DFT results

Compound; Space group; Method; Spontaneous electric polarisation (Ps) [μC cm⁻²]; Barrier height for polarisation switching, upper bound [meV/atom]; Polar double-well depth (upper bound) [meV/atom]; Intrinsic coercive field Ec (upper bound) [MV/cm]; Total-energy difference E(nonpolar reference) − E(polar) [meV/atom]
Ag2BiAlS4; Pmn21; r2SCAN meta-GGA; 52.8; 87.8; 87.8; 23.4; 87.8